{"formula": "orthorhombic SrRuO3(010)/cubic GaAs(100) junction", "xc": "r²SCAN+rVV10", "remark": "this method failed a lab check: work of separation", "work of separation [J/m²]": 1.96}
{"formula": "rhombohedral PdCoO2(0001)/rhombohedral Bi2Te3(0001) junction", "xc": "r²SCAN+rVV10", "remark": "this method failed a lab check: work of separation", "work of separation [J/m²]": 2.24}
{"formula": "CdSeO3(H2O) homobilayer", "xc": "r²SCAN+rVV10", "work of separation [J/m²]": 0.242, "shear stiffness [GPa/nm]": 19.7, "gap between the layers' outermost nuclei [Å]": 2.289}
{"formula": "fluorite CaF2(111)/rhombohedral AgScO2(01-12) junction, lattice match 3", "xc": "r²SCAN+rVV10", "work of separation [J/m²]": 0.729, "shortest distance across [Å]": 2.22, "interface dipole [eV]": -0.219}
{"formula": "Ru(0001) bonded to Ni2Si(101)", "xc": "r²SCAN+rVV10", "work of separation [J/m²]": 4.76, "work of adhesion (at most twice the metal's surface energy) [J/m²]": 4.76, "contact angle [degrees]": 62, "spacing [Å]": 1.78}
{"formula": "layered LiNbO2(0001)/orthorhombic RuSb2(010) junction", "xc": "r²SCAN+rVV10", "work of separation [J/m²]": 0.709, "shortest distance across [Å]": 2.78, "interface dipole [eV]": -3.13}
{"formula": "P63/mmc Ti2AlC(0001) on Pnma MoO3(100)", "xc": "r²SCAN+rVV10", "remark": "this method failed a lab check: work of separation", "work of separation [J/m²]": 4.98}
{"formula": "Pnma ZrPtGe(001) on P63/mcm Hf5Al3N(0001)", "xc": "r²SCAN+rVV10", "work of separation [J/m²]": 4.45, "shortest distance across [Å]": 2.07, "contact potential [eV]": 1.54}
{"formula": "tetragonal SrNb4O6(001)/cubic CaS(100) junction", "xc": "r²SCAN+rVV10", "remark": "this method failed a lab check: work of separation", "work of separation [J/m²]": 1.54}
{"formula": "tetragonal MoO2(100)/tetragonal NiSi3P4(102) junction", "xc": "r²SCAN+rVV10", "remark": "this method failed a lab check: work of separation", "work of separation [J/m²]": 1.14}
{"formula": "cubic YMg(100)/tetragonal AlInAs2(001) [zincblende (100)] junction", "xc": "r²SCAN+rVV10", "remark": "this method failed a lab check: work of separation", "work of separation [J/m²]": 2.50}
{"formula": "hexagonal PtSn(10-10)/fcc Pb(110) junction", "xc": "r²SCAN+rVV10", "work of separation [J/m²]": 1.27, "shortest distance across [Å]": 2.85, "contact potential [eV]": 0.63}
{"formula": "tetragonal Rb2HgO2(001)/tetragonal AgIn5Se8(001) junction", "xc": "r²SCAN+rVV10", "work of separation [J/m²]": 0.371, "shortest distance across [Å]": 2.18, "interface dipole [eV]": -1.62}
{"formula": "trigonal MgBe2N2(10-11)/monoclinic Ga2O3(100) junction", "xc": "r²SCAN+rVV10", "work of separation [J/m²]": 1.75, "shortest distance across [Å]": 1.68, "interface dipole [eV]": -0.690}
{"formula": "bcc Cs(110)/hexagonal Hf(10-10) junction", "xc": "r²SCAN+rVV10", "work of separation [J/m²]": 0.821, "shortest distance across [Å]": 3.88, "contact potential [eV]": -1.82}
{"formula": "tetragonal TlInTe2(110)/tetragonal SnO2(110) junction", "xc": "r²SCAN+rVV10", "work of separation [J/m²]": 0.377, "shortest distance across [Å]": 2.71, "interface dipole [eV]": -1.44}
{"formula": "hexagonal Al5C3N(0001)/monoclinic MgV2O6(001) junction", "xc": "r²SCAN+rVV10", "work of separation [J/m²]": 1.21, "shortest distance across [Å]": 1.84, "interface dipole [eV]": -0.36}
{"formula": "rhombohedral MgCN2(01-12)/scheelite CaWO4(001) junction", "xc": "r²SCAN+rVV10", "work of separation [J/m²]": 0.53, "shortest distance across [Å]": 2.12, "interface dipole [eV]": 0.09}
{"formula": "fcc Pt(100)/cubic KMgF3(100) junction", "xc": "r²SCAN+rVV10", "remark": "this method failed a lab check: work of separation", "work of separation [J/m²]": 0.651}
{"formula": "Ccce AuSn4(110) on P-4m2 AlGaAs2(100) [zincblende (110)]", "xc": "r²SCAN+rVV10", "remark": "this method failed a lab check: work of separation", "work of separation [J/m²]": 0.90}
{"formula": "spinel MgIn2S4(100)/tetragonal K2HgO2(001) junction", "xc": "r²SCAN+rVV10", "work of separation [J/m²]": 0.189, "shortest distance across [Å]": 3.25, "interface dipole [eV]": 1.78}
{"formula": "R-3 CaSnF6(01-12) on P-4m2 HgCdTe2(100) [zincblende (110)]", "xc": "r²SCAN+rVV10", "work of separation [J/m²]": 0.23, "shortest distance across [Å]": 2.40, "interface dipole [eV]": -0.11}
{"formula": "orthorhombic ScSi(001)/cubic CdSe(110) junction", "xc": "r²SCAN+rVV10", "remark": "this method failed a lab check: work of separation", "work of separation [J/m²]": 1.01}
{"formula": "fcc Al(100)/orthorhombic Zn2SnO4(001) [spinel (100)] junction", "xc": "r²SCAN+rVV10", "remark": "this method failed a lab check: work of separation", "work of separation [J/m²]": 2.39}